The (001) surface of CaN2F2 [C2/m] (ending in F over Ca, from the bulk band edges) was studied in DFT-HSE06, where its E_vac − E_VBM equals 10.30 eV.
the cerous phosphate(001) surface [No. 14] (top layer O, then 2 O, from the bulk band edges) was studied in DFT-HSE06, where its E_vac − E_VBM equals 6.74 eV.
Within DFT (LDA), a two-dimensional structure of TiS₂I₂ [No. 12] (2 layers) is found to have an E_vac − E_VBM of 5.97 eV.
The (110) surface of Ag2Cr2SnS6 [C2/m] (10.3 Å film) was studied in DFT-r2SCAN, where its E_vac − E_VBM equals 5.72 eV.
Within r2SCAN+rVV10, the manganese antimony telluride(001) surface [No. 12] (top layer Te, then Sb, Te and Mn, from the bulk band edges) is found to have an E_vac − E_VBM of 4.78 eV.
Within DFT-r2SCAN, the Fr₂Se(110) surface [No. 225] (6.0 Å film) is found to have an E_vac − E_VBM of 2.93 eV.
the orthorhombic distrontium germanide(001) surface [No. 62] was studied in DFT-r2SCAN, where its E_vac − E_VBM equals 2.47 eV.
the Ba₄Zr₃TiO₁₂(101) surface [No. 123] (top layer O (out of ZrO₂), then Ba (out of BaO), O (out of TiO₂), Ba (out of BaO) and ZrO₂, from the bulk band edges) was studied in DFT-r2SCAN, where its E_vac − E_VBM equals 4.46 eV.
the perrierite-type Sr₄Ti₅Si₄O₂₂(201̄) surface [No. 12] (top layer half a layer of O, then TiO₂, from the bulk band edges) was studied in DFT-HSE06, where its E_vac − E_VBM equals 8.54 eV.
the rubidium fluoroberyllate(001) surface [No. 62] (top layer Rb, then 2 F, from the bulk band edges) was studied in DFT-HSE06, where its E_vac − E_VBM equals 8.26 eV.
the chalcopyrite silver thioaluminate(110) surface (top layer S, then AgAl, from the bulk band edges) was studied in DFT-r2SCAN, where its E_vac − E_VBM equals 6.38 eV.
the Cu₄SnP₁₀(011̄2) surface [No. 160] (top layer half a layer of CuP₂, then Sn, from the bulk band edges) was studied in DFT-HSE06, where its E_vac − E_VBM equals 5.39 eV.
Within DFT-PBEsol, the (11-20) surface of InAlTe2 [R3m] (4.1 Å film) is found to have an E_vac − E_VBM of 5.25 eV.
the Ag₂HgGeSe₂S₂(100) surface [No. 5] was studied in r2SCAN+rVV10, where its E_vac − E_VBM equals 5.29 eV.
The (11-20) surface of Ga3AlN4 [R3m] (6.3 Å film) was studied in HSEsol+SOC, where its E_vac − E_VBM equals 6.49 eV.
the Ba₂InSb₂F(012) surface [No. 19] was studied in r2SCAN+rVV10, where its E_vac − E_VBM equals 3.87 eV.
Within DFT-HSE06, the (100) surface of K2AuBi [Cmcm] (ending in K over AuBi, from the bulk band edges) is found to have an E_vac − E_VBM of 2.14 eV.
The (101) surface of Cs3CdCl5 [I4/mcm] (ending in half a plane of Cl over Cs, from the bulk band edges) was studied in r2SCAN+rVV10, where its E_vac − E_VBM equals 6.70 eV.
Within DFT-PBEsol, the BeCuGaSe₃(010) surface [No. 8] (5.7 Å film) is found to have an E_vac − E_VBM of 5.28 eV.
Within r2SCAN+rVV10, the Mg₄TeSe₂S(114) surface [No. 115] (top layer Mg₂Se, then TeS, from the bulk band edges) is found to have an E_vac − E_VBM of 5.82 eV.
the beta-cristobalite silicon(IV) oxide(111) surface [No. 227] (top layer half a layer of O, then Si, from the bulk band edges) was studied in DFT-HSE06, where its E_vac − E_VBM equals 11.39 eV. As measured, SiO2 (amorphous) has a surface ionisation energy of 9.4 eV.
Within DFT-HSE06, the (001) surface of CdSnAsP [I212121] (ending in half a plane of As over Sn, from the bulk band edges) is found to have an E_vac − E_VBM of 5.33 eV.
Within DFT-HSE06, the (100) surface of Ca2CoSi2O7 [P-421m] (ending in O over Ca, from the bulk band edges) is found to have an E_vac − E_VBM of 6.70 eV.
Within DFT-HSE06, the (10-10) surface of La3MgAlS7 [P63] (ending in S over S and La, from the bulk band edges) is found to have an E_vac − E_VBM of 6.49 eV.